{"compound": "BaSbF6", "space_group": "C2/m, No. 12", "method": "DFT (r2SCAN)", "formation energy relative to the convex hull [meV atom⁻¹]": 193, "cohesion energy [eV atom⁻¹]": 4.24, "density [g/cc]": 3.15, "E_form (SOC) [eV atom⁻¹]": -2.997}
{"compound": "Na4AgF5", "space_group": "Immm, No. 71", "method": "DFT (r2SCAN)", "formation energy relative to the convex hull [meV atom⁻¹]": 15, "cohesion energy [eV atom⁻¹]": 3.74, "density [g/cc]": 3.83}
{"compound": "CsTl2RhF6", "space_group": "P21/c", "method": "DFT (r2SCAN)", "formation energy relative to the convex hull [meV atom⁻¹]": 29, "cohesion energy [eV atom⁻¹]": 3.70, "density [g/cc]": 6.31, "E_form (SOC) [eV atom⁻¹]": -2.111}
{"compound": "Cs2LiTaSe4", "space_group": "Fddd, No. 70", "method": "r2SCAN+rVV10", "formation energy relative to the convex hull [meV atom⁻¹]": 3, "cohesion energy [eV atom⁻¹]": 4.13, "density [g/cc]": 4.67, "E_form (SOC) [eV atom⁻¹]": -1.335}
{"compound": "CsTbTe2", "space_group": "P6_3/mmc, No. 194", "method": "r2SCAN+rVV10", "remark": "4f levels left out", "formation energy relative to the convex hull [meV atom⁻¹]": 0.0, "density [g/cc]": 5.84, "E_form (SOC) [eV atom⁻¹]": -1.658}
{"compound": "RaAg2SnSe4", "space_group": "I222, No. 23", "method": "r2SCAN+rVV10", "formation energy relative to the convex hull [meV atom⁻¹]": 0.0, "cohesion energy [eV atom⁻¹]": 3.63, "density [g/cc]": 6.32, "E_form (SOC) [eV atom⁻¹]": -0.841}
{"compound": "C10H20I2N2O2Si2", "space_group": "P21/c", "method": "r2SCAN+rVV10", "formation energy relative to the convex hull [meV atom⁻¹]": 227, "cohesion energy [eV atom⁻¹]": 4.30, "density [g/cc]": 2.05, "E_form (SOC) [eV atom⁻¹]": -0.303}
{"compound": "C12H12AgK5N2O22S4", "space_group": "P-1, No. 2", "method": "r2SCAN+rVV10", "formation energy relative to the convex hull [meV atom⁻¹]": 274, "cohesion energy [eV atom⁻¹]": 4.60, "density [g/cc]": 2.41}
{"compound": "Ag2CuHF6", "space_group": "Pmn2_1, No. 31", "method": "DFT (r2SCAN)", "formation energy relative to the convex hull [meV atom⁻¹]": 46, "cohesion energy [eV atom⁻¹]": 3.21, "density [g/cc]": 5.02}
{"compound": "Y3PdO6", "space_group": "R-3, No. 148", "method": "DFT (r2SCAN)", "formation energy relative to the convex hull [meV atom⁻¹]": 87, "cohesion energy [eV atom⁻¹]": 6.34, "density [g/cc]": 5.50}
{"compound": "BaCu4P10", "space_group": "R3m, No. 160", "method": "DFT (r2SCAN)", "formation energy relative to the convex hull [meV atom⁻¹]": 15, "cohesion energy [eV atom⁻¹]": 3.77, "density [g/cc]": 4.08}
{"compound": "CsFeP2S7", "space_group": "C2, No. 5", "method": "r2SCAN+rVV10", "formation energy relative to the convex hull [meV atom⁻¹]": 6, "cohesion energy [eV atom⁻¹]": 3.72, "density [g/cc]": 2.88}
{"compound": "KAsBrF3", "space_group": "P-1, No. 2", "method": "DFT (r2SCAN)", "formation energy relative to the convex hull [meV atom⁻¹]": 0.0, "cohesion energy [eV atom⁻¹]": 3.49, "density [g/cc]": 3.43}
{"compound": "RhIBr2", "space_group": "C2/m, No. 12", "method": "r2SCAN+rVV10", "formation energy relative to the convex hull [meV atom⁻¹]": 0.0, "cohesion energy [eV atom⁻¹]": 3.05, "density [g/cc]": 5.77, "E_form (SOC) [eV atom⁻¹]": -0.488}
{"compound": "Rb2Hg3Cl8", "space_group": "C2/m", "method": "r2SCAN+rVV10", "formation energy relative to the convex hull [meV atom⁻¹]": 43, "cohesion energy [eV atom⁻¹]": 2.39, "density [g/cc]": 4.34, "E_form (SOC) [eV atom⁻¹]": -1.284}
{"compound": "Ba2MgIn2As4", "space_group": "C2/m, No. 12", "method": "r2SCAN+rVV10", "formation energy relative to the convex hull [meV atom⁻¹]": 62, "cohesion energy [eV atom⁻¹]": 3.52, "density [g/cc]": 5.55}
{"compound": "Na2Cd(PO4)F", "space_group": "Pnma, No. 62", "method": "DFT (r2SCAN)", "formation energy relative to the convex hull [meV atom⁻¹]": 0.0, "cohesion energy [eV atom⁻¹]": 4.48, "density [g/cc]": 4.02}
{"compound": "La2ZnS4", "space_group": "P21/m", "method": "DFT (r2SCAN)", "formation energy relative to the convex hull [meV atom⁻¹]": 83, "cohesion energy [eV atom⁻¹]": 5.02, "density [g/cc]": 4.71}
{"compound": "Sr3Ge2As4", "space_group": "P2_1/c, No. 14", "method": "r2SCAN+rVV10", "formation energy relative to the convex hull [meV atom⁻¹]": 0.0, "cohesion energy [eV atom⁻¹]": 3.88, "density [g/cc]": 4.81}
{"compound": "Rb3U3Ge2O13", "space_group": "P-62c, No. 190", "method": "r2SCAN+U", "formation energy relative to the convex hull [meV atom⁻¹]": 0.0, "density [g/cc]": 6.19}
{"compound": "Na2Mg5(PO4)4", "space_group": "P-1, No. 2", "method": "DFT (r2SCAN)", "formation energy relative to the convex hull [meV atom⁻¹]": 0.0, "cohesion energy [eV atom⁻¹]": 5.36, "density [g/cc]": 3.01}
{"compound": "CsReF6", "space_group": "R-3, No. 148", "method": "DFT (r2SCAN)", "formation energy relative to the convex hull [meV atom⁻¹]": 0.0, "cohesion energy [eV atom⁻¹]": 4.35, "density [g/cc]": 5.01, "E_form (SOC) [eV atom⁻¹]": -2.656}
{"compound": "TaPtAl", "space_group": "F-43m", "method": "DFT (r2SCAN)", "formation energy relative to the convex hull [meV atom⁻¹]": 26, "cohesion energy [eV atom⁻¹]": 6.52, "density [g/cc]": 12.18, "E_form (SOC) [eV atom⁻¹]": -0.798}
{"compound": "Rb3AmO4", "space_group": "P2/c", "method": "DFT (r2SCAN)", "formation energy relative to the convex hull [meV atom⁻¹]": 0.0, "cohesion energy [eV atom⁻¹]": 4.03, "density [g/cc]": 5.92, "E_form (SOC) [eV atom⁻¹]": -2.122}
{"compound": "CaY2Ge4O12", "space_group": "Cmme", "method": "DFT (r2SCAN)", "formation energy relative to the convex hull [meV atom⁻¹]": 14, "cohesion energy [eV atom⁻¹]": 5.75, "density [g/cc]": 4.57}
{"compound": "KLiCu2Te2", "space_group": "C2/m, No. 12", "method": "DFT (r2SCAN)", "formation energy relative to the convex hull [meV atom⁻¹]": 28, "cohesion energy [eV atom⁻¹]": 3.12, "density [g/cc]": 4.85, "E_form (SOC) [eV atom⁻¹]": -0.656}
{"compound": "Cs2LiRuCl6", "space_group": "P-3m1, No. 164", "method": "r2SCAN+rVV10", "formation energy relative to the convex hull [meV atom⁻¹]": 0.0, "cohesion energy [eV atom⁻¹]": 3.55, "density [g/cc]": 3.73}
{"compound": "NaLiCd2Cl6", "space_group": "R3", "method": "DFT (r2SCAN)", "formation energy relative to the convex hull [meV atom⁻¹]": 22, "cohesion energy [eV atom⁻¹]": 2.90, "density [g/cc]": 3.36}
{"compound": "HgCdO2", "space_group": "R-3m, No. 166", "method": "DFT (r2SCAN)", "formation energy relative to the convex hull [meV atom⁻¹]": 0.0, "cohesion energy [eV atom⁻¹]": 2.66, "density [g/cc]": 8.72, "E_form (SOC) [eV atom⁻¹]": -0.864}
{"compound": "Mn3Cr3Te2O16", "space_group": "P1", "method": "r2SCAN+U", "formation energy relative to the convex hull [meV atom⁻¹]": 100, "density [g/cc]": 5.12, "E_form (SOC) [eV atom⁻¹]": -1.737}
{"compound": "(NH4)2PuCl6", "space_group": "Fm-3m, No. 225", "method": "r2SCAN+rVV10", "formation energy relative to the convex hull [meV atom⁻¹]": 1, "cohesion energy [eV atom⁻¹]": 3.47, "density [g/cc]": 3.14, "E_form (SOC) [eV atom⁻¹]": -1.149}
{"compound": "K2LiInAs2", "space_group": "Cmce", "method": "r2SCAN+rVV10", "formation energy relative to the convex hull [meV atom⁻¹]": 0.0, "cohesion energy [eV atom⁻¹]": 2.76, "density [g/cc]": 3.68}